[DFT-PBE] D022 tantalum trialuminide: cell volume (Z = 2) = 127.5 Å³
[DFT-r2SCAN] Hf3Cu4Sn4 in No. 215: unit cell volume (Z = 1) = 228.2 Å³
[PBEsol+D3(BJ)] strontium oxide in No. 194: volume of the unit cell = 64.55 Å³, number of atoms in the cell = 4
[DFT-r2SCAN] Cu2CdSiS4 in No. 121: volume of the conventional unit cell (16 atoms) = 305.3 Å³
[DFT-r2SCAN] MgPt3 in No. 69: conventional cell volume (Z = 4) = 245.9 Å³
[r2SCANh] MgCdO2 in No. 166: unit cell volume (hexagonal axes) = 133.0 Å³, number of formula units Z = 3
[PET-OMat-S (machine-learned potential)] YCu3P2 in No. 164: volume of the unit cell = 89.94 Å³, number of formula units Z = 1, volume per atom = 14.99 Å³
[DFT-r2SCAN] CaNb4Pd2 in I4/mmm: volume of the conventional unit cell = 776.2 Å³, number of atoms in the cell = 42, volume per atom = 18.48 Å³
[DFT-r2SCAN] Pr2NbO4(AsO4) in I-4m2: unit cell volume = 370.1 Å³, number of atoms in the cell = 24, volume per atom = 15.42 Å³
[DFT-HSE06] Sr2AlGeP in P21/m: unit cell volume = 287.2 Å³, number of formula units Z = 2
[DFT-PBEsol] Hf5Tc3O in No. 123: cell volume V (Z = 1) = 145.9 Å³
[SevenNet-l3i5 (machine-learned potential)] ScTiB4 in No. 71: volume of the unit cell = 110.6 Å³, number of atoms in the cell = 12, volume per atom = 9.219 Å³